DFT results

C<sub>20</sub>H<sub>17</sub>ClN<sub>2</sub>O<sub>4</sub> [P1, No. 1] | MACE-MPA-0+D3(BJ) (machine-learned potential) (remark: doubtful: it relaxed to a cell whose proportions differ from the given one's by over 8%) | unit-cell volume (Z = 1): 445.5 Å³
KYbSiS<sub>4</sub> [P2<sub>1</sub>, No. 4] | PBE0 | unit cell volume (Z = 2): 346.5 Å³
CaAl<sub>2</sub>Se<sub>4</sub> [I-4, No. 82] | PET-OMAD-S (machine-learned potential) | cell volume: 354.5 Å³ | number of formula units Z: 2
CdGa<sub>2</sub>S<sub>4</sub> [I-4, No. 82] | HSE06+D3 | unit-cell volume (Z = 2): 305.6 Å³
Ca7MgTi8O24 [R3] | r2SCAN | unit cell volume (hexagonal axes): 1350 Å³ | number of atoms in the cell: 120
Sc<sub>3</sub>Se<sub>4</sub> [R-3m, No. 166] | r2SCAN | volume of the unit cell (hexagonal axes): 496.4 Å³ | number of formula units Z: 3
Mo<sub>4</sub>CuAl<sub>3</sub> [P3m1, No. 156] | EAM (force field) | volume of the conventional unit cell: 133.2 Å³ | number of formula units Z: 1 | volume per atom: 16.65 Å³
MoCrC2 [P-3m1] | LDA | unit-cell volume (Z = 1): 36.22 Å³ | volume per atom: 9.055 Å³
Gd2ReO5 [P4/n] | r2SCAN | conventional cell volume (Z = 4): 420.2 Å³ | volume per atom: 13.13 Å³
Gd<sub>2</sub>Y<sub>3</sub>P<sub>4</sub> [R-3m, No. 166] | r2SCAN+rVV10 | volume of the conventional unit cell (hexagonal axes, 27 atoms): 671.2 Å³
CsC8 [P6/mmm] | PBEsol | cell volume V: 125.2 Å³ | number of atoms in the cell: 9
Ga<sub>4</sub>AlP<sub>5</sub> [Imm2, No. 44] | PBEsol | unit-cell volume (20 atoms): 403.7 Å³
Ta3Se2 [I4/mmm] | rev-vdW-DF2 | conventional cell volume: 194.2 Å³ | number of formula units Z: 2
Pb<sub>7</sub>Se<sub>6</sub>Te [R3m, No. 160] | MACE-MPA-0 (machine-learned potential) | cell volume (hexagonal axes): 1687 Å³ | number of atoms in the cell: 42
CuFeVO4 [C2221] | PBE+U | conventional cell volume: 636.7 Å³ | number of atoms in the cell: 56 | volume per atom: 11.37 Å³
Ti<sub>3</sub>Si [Pm-3m, No. 221] | PET-OMat-S (machine-learned potential) | volume of the unit cell (4 atoms): 62.14 Å³